Calculated properties

With PET-MAD-S 1.6 (machine-learned potential), we obtain for NbO6Pb2Zr (Fm-3m) a unit-cell volume (40 atoms) of 552.1 Å³.
With LDA, we obtain for CsLiSe (P4/nmm) a cell volume V (Z = 2) of 159.6 Å³ and a volume per atom of 26.59 Å³.
Calculations on Ga2B2N2SbAs (Cm) with r²SCAN yield a unit-cell volume of 222.2 Å³, a number of atoms in the cell of 16 and a volume per atom of 13.88 Å³.
Calculations on FeRhNi4 (Amm2) with MACE-MPA-0 (machine-learned potential) yield a volume of the conventional unit cell (12 atoms) of 140.9 Å³.